With phonons alone in r²SCAN, at 300 K, we obtain for Ti2BS (P63/mmc) (spin-orbit: if heavy) a r2SCAN electron-phonon resistivity at 300 K, SOC-corrected where applicable of 25.47 μΩ-cm and a conduction-electron mean free path at 300 K calculated with r2SCAN plus any correction for spin-orbit interaction of 5.3 nm.
With the Boltzmann equation for a metal (on r²SCAN's electron-phonon coupling, with PBEsol's spin-orbit correction), we obtain for hexagonal Sc2TeS (#194) (spin-orbit: if heavy) a r2SCAN electron-phonon resistivity at 300 K, SOC-corrected where applicable of 40.50 μΩ-cm, a ρ_el-ph (T = 300 K, lowest-resistivity direction) of 32.53 μΩ-cm, a resistivity anisotropy ρ_max/ρ_min of 2.44, a conduction-electron mean free path at 300 K calculated with r2SCAN plus any correction for spin-orbit interaction of 12.3 nm, a Drude relaxation time at 300 K (r2SCAN, with any spin-orbit correction) of 27.7 fs and an electrical resistivity of a square nanowire 8 nm wide at 300 K (r2SCAN, with any SOC correction) of 68.1 μΩ-cm.